Calculated properties

PuKRbBr6 in P-31c was studied in r²SCAN+rVV10, where its Pu–Br nearest-neighbor distance equals 2.76 Å, its K–Br nearest-neighbor distance equals 3.26 Å and its Rb–Br nearest-neighbor distance equals 3.38 Å.
Within r2SCAN meta-GGA, Sn3PtCa2 in Cm is found to have an atomic volume of 25 Å^3/atom.
Within r²SCAN+rVV10, Ac4AsSe2S in P2/m is found to have a total DOS at the Fermi energy calculated with SOC of 0.40 per eV per atom.
HfTa2C2Si in I4mm was studied in HSE06 hybrid DFT, where its lowest optical phonon frequency at Γ (imaginary shown as negative) equals 83.91 cm-1.
Within MACE-MPA-0 (machine-learned potential), Ag3Ni in Pmmm (remark: doubtful: it relaxed to a cell whose proportions differ from the given one's by over 8%) is found to have an E_form of 0.2 eV/atom.
Ac2NTeF in I-4m2 was studied in r²SCAN+rVV10, where its Te-site Vzz equals 0.021 ×10²¹ V/m², its asymmetry parameter of the electric field gradient at Te equals 0.00, its F-site Vzz equals 1.64 ×10²¹ V/m² and its asymmetry parameter of the electric field gradient at F equals 0.00.
Ru5Ta2SiB2 in P4/mbm was studied in r2SCAN meta-GGA, where its absorptive part of the interband relative permittivity at 0.5 eV equals 35, its absorptive part of the interband relative permittivity at 0.75 eV equals 10, its absorptive part of the interband relative permittivity at 1 eV equals 6.1, its absorptive part of the interband relative permittivity at 1.25 eV equals 10, its absorptive part of the interband relative permittivity at 1.5 eV equals 18 and its absorptive part of the interband relative permittivity at 2 eV equals 24.
AlPbZnZr in Pmmm (-2.4% biaxial strain in the (001) plane, other dimensions held) was studied in LDA (VWN) (remark: doubtful), where its ⟨vF⟩ equals 5.785 10⁵ m/s.